Ca2TiSnSi2O10 (P-1), point defect F_{O}, site 2i at 0.27 0.39 0.6, in the growth that favours it most | r²SCAN with HSE06 band edges (remark: further charges may be stable) | formation energy with the Fermi level at midgap: 0.39 eV
AgBO2 (Cc), point defect Cd_{Ag}, in equilibrium with the phases into which the crystal would decompose | r²SCAN with HSE06 band edges | formation energy with the Fermi level at midgap: 2.10 eV
silver mercury aluminum telluride (AgHg2AlTe4) (I-42m), point defect Mg_{Al}, in the growth that favours it most | r²SCAN+rVV10 with HSE06 band edges | formation energy with the Fermi level at midgap: 0.42 eV
LiCuCO3 (P21/c), point defect Mg_{Li}, in the growth that favours it most | r²SCAN with HSE06 band edges | formation energy with the Fermi level at midgap: 2.21 eV
lanthanum yttrium oxide (LaY3O6) (C2), point defect Zr_{Y}, site 4c at 0.03 0.28 0.78, in the growth that favours it most | r²SCAN with HSE06 band edges | formation energy with the Fermi level at midgap: -1.34 eV
TiGeO4 (P21/c), interstitial O, in the growth that favours it most | r²SCAN with HSE06 band edges (remark: further charges may be stable) | formation energy with the Fermi level at midgap: 3.56 eV
Al4SiO8 (C2/m), point defect V_{Si}, in the growth that favours it most | r²SCAN with HSE06 band edges (remark: further charges may be stable) | formation energy with the Fermi level at midgap: 4.34 eV
gallium aluminum antimonide (Ga3AlSb4) (P-43m), point defect Ga_{i}, in the growth that favours it most | r²SCAN+rVV10 with HSE06 band edges (remark: further charges may be stable) | formation energy with the Fermi level at midgap: 2.04 eV
zinc sulfide (ZnS) (P3m1), point defect N_{S}, site 1b at 1/3 2/3 0.84, in the growth that favours it most | r²SCAN with HSE06 band edges (remark: further charges may be stable) | formation energy with the Fermi level at midgap: 1.48 eV
PtO2 (P63mc), interstitial Cu, in equilibrium with the phases into which the crystal would decompose | r²SCAN+rVV10 with HSE06 band edges (remark: further charges may be stable) | formation energy with the Fermi level at midgap: 2.87 eV
smithsonite (ZnCO3), point defect Cl_{O}, in the growth that favours it most | r²SCAN with HSE06 band edges | formation energy with the Fermi level at midgap: 3.28 eV
YBi(PO4)2 (I-4m2), point defect Bi_{Y}, in the growth that favours it most | r²SCAN with HSE06 band edges (remark: further charges may be stable) | formation energy with the Fermi level at midgap: 0.08 eV
Ba3MgSb2O9 (P63/mmc), N on O's site, site 6h at 0.52 0.04 0.25, in the growth that favours it most | r²SCAN with HSE06 band edges | formation energy with the Fermi level at midgap: 2.77 eV
tin sulfide (SnS2) (Fd-3m), point defect S_{i}, in the growth that favours it most | r²SCAN with HSE06 band edges (remark: further charges may be stable) | formation energy with the Fermi level at midgap: 1.26 eV
neodymium sulfide (Nd10S19) (P42/n), point defect Br_{S}, site 2a at 0.25 0.25 0.25, in the growth that favours it most | r²SCAN with HSE06 band edges | formation energy with the Fermi level at midgap: 0.28 eV
silver zinc indium selenide (AgZnInSe3) (Cm), point defect Li_{Zn}, in the growth that favours it most | r²SCAN+rVV10 with HSE06 band edges (remark: further charges may be stable) | formation energy with the Fermi level at midgap: 0.19 eV
potassium sodium sulfide (KNaS) (Pnma), point defect Mg_{Na}, in the growth that favours it most | r²SCAN with HSE06 band edges | formation energy with the Fermi level at midgap: -0.53 eV
Sc2GeSe4 (Fd-3m), point defect Zr_{Sc}, in the growth that favours it most | r²SCAN+rVV10 with HSE06 band edges (remark: further charges may be stable) | formation energy with the Fermi level at midgap: 0.81 eV
LiNbO3-type MgSnO3, point defect O_{i}, in the growth that favours it most | r²SCAN with HSE06 band edges | formation energy with the Fermi level at midgap: 3.48 eV
Ge(TeO3)2 (P21/c), Sb on Te's site, in the growth that favours it most | r²SCAN with HSE06 band edges (remark: further charges may be stable) | formation energy with the Fermi level at midgap: 1.05 eV
LaInS3 (Pnma), S on In's site, in the growth that favours it most | r²SCAN with HSE06 band edges (remark: further charges may be stable) | formation energy with the Fermi level at midgap: 1.53 eV
cadmium beryllium selenide (Cd4BeSe5) (I-4), substitutional vanadium on the Cd site, in the growth that favours it most | r²SCAN+rVV10 with HSE06 band edges | formation energy with the Fermi level at midgap: 0.81 eV
yttrium tungsten nitride (YWN3) (P21/m), point defect V_{W}, in equilibrium with the phases into which the crystal would decompose | r²SCAN with HSE06 band edges | formation energy with the Fermi level at midgap: 5.33 eV
magnesium tin selenide (Mg4SnSe6) (Cc), point defect Mg_{Sn}, in the growth that favours it most | r²SCAN+rVV10 with HSE06 band edges (remark: further charges may be stable) | formation energy with the Fermi level at midgap: 1.42 eV